First-principles data

r2SCAN predicts that hexagonal RhNiCo$_6$ (P-6m2, #187) has a field gradient Vzz (Ni) of 0.46 ×10²¹ V/m², a field gradient's asymmetry (Ni) of 0.00, a quadrupole coupling size (Ni) of 1.80 MHz, a highest NQR line (Ni) of 0.898 MHz, a field gradient Vzz (Rh) of -0.83 ×10²¹ V/m² and a field gradient's asymmetry (Rh) of 0.00. r2SCAN+rVV10 gives triclinic C$_{12}$H$_{17}$ClO$_3$ (P-1, #2) a field gradient Vzz (Cl) of 33.0 ×10²¹ V/m², a field gradient's asymmetry (Cl) of 0.04, a quadrupole coupling size (Cl) of 65.2 MHz and a highest NQR line (Cl) of 32.6 MHz. r2SCAN predicts that tetragonal CsTlH$_2$F$_4$ (I422, #97) has a field gradient Vzz (H) of 0.79 ×10²¹ V/m², a field gradient's asymmetry (H) of 0.04, a quadrupole coupling size (H) of 0.055 MHz, a highest NQR line (H) of 0.041 MHz, a field gradient Vzz (F) of 9.77 ×10²¹ V/m² and a field gradient's asymmetry (F) of 0.29. r2SCAN gives tetragonal AlRu$_4$Nb$_3$ (P4/mmm, #123) a field gradient Vzz (Al) of -0.95 ×10²¹ V/m², a field gradient's asymmetry (Al) of 0.00, a quadrupole coupling size (Al) of 3.38 MHz and a highest NQR line (Al) of 1.01 MHz. r2SCAN+rVV10 predicts that orthorhombic MgEuCsSe$_3$ (Cmcm, #63) has a field gradient Vzz (Cs) of 3.82 ×10²¹ V/m², a field gradient's asymmetry (Cs) of 0.16, a quadrupole coupling size (Cs) of 0.317 MHz, a highest NQR line (Cs) of 0.068 MHz, a field gradient Vzz (Mg) of -1.04 ×10²¹ V/m² and a field gradient's asymmetry (Mg) of 0.58. r2SCAN+rVV10 gives Na4SeS (I41/amd) a field gradient Vzz (S) of 0.23 ×10²¹ V/m², a field gradient's asymmetry (S) of 0.00, a quadrupole coupling size (S) of 0.391 MHz and a highest NQR line (S) of 0.196 MHz. r2SCAN predicts that orthorhombic Ca$_2$GeAs$_2$ (Cmc2$_1$, #36) has a field gradient Vzz (Ge) of -10.1 ×10²¹ V/m², a field gradient's asymmetry (Ge) of 0.02, a quadrupole coupling size (Ge) of 47.8 MHz and a highest NQR line (Ge) of 7.97 MHz. r2SCAN gives hexagonal InPd$_5$ (P-62m, #189) a field gradient Vzz (In) of 1.74 ×10²¹ V/m², a field gradient's asymmetry (In) of 0.00, a quadrupole coupling size (In) of 32.4 MHz and a highest NQR line (In) of 5.41 MHz. r2SCAN gives tetragonal CuNbGeSi (P4/nmm, #129) a field gradient Vzz (Nb) of -3.24 ×10²¹ V/m², a field gradient's asymmetry (Nb) of 0.00, a quadrupole coupling size (Nb) of 25.1 MHz, a highest NQR line (Nb) of 4.18 MHz, a field gradient Vzz (Cu) of 2.47 ×10²¹ V/m² and a field gradient's asymmetry (Cu) of 0.00. r2SCAN predicts that orthorhombic PtRh$_4$La$_2$B$_4$ (Fmmm, #69) has a field gradient Vzz (La) of -21.6 ×10²¹ V/m², a field gradient's asymmetry (La) of 0.84, a quadrupole coupling size (La) of 108 MHz, a highest NQR line (La) of 21.3 MHz and a field gradient Vzz (B) of 0.48 ×10²¹ V/m². r2SCAN predicts that Cu2TeS (P-4m2) has a field gradient Vzz (Cu) of -4.71 ×10²¹ V/m², a field gradient's asymmetry (Cu) of 0.80, a quadrupole coupling size (Cu) of 25.0 MHz, a highest NQR line (Cu) of 13.8 MHz, a field gradient Vzz (Te) of -20.6 ×10²¹ V/m² and a field gradient's asymmetry (Te) of 0.00. r2SCAN+U predicts that cubic Co$_3$Cu$_4$YO$_{12}$ (Im-3, #204) has a field gradient Vzz (Cu) of -0.63 ×10²¹ V/m², a field gradient's asymmetry (Cu) of 0.00, a quadrupole coupling size (Cu) of 3.34 MHz and a highest NQR line (Cu) of 1.67 MHz.